DFT results

compound & space group & functional & volume of the unit cell [Å³] & number of formula units Z \\
\hline
SnAs2O6F2 & P-3m1, No. 164 & SevenNet-0+D3(BJ) (machine-learned potential) & 166.6 & 1 \\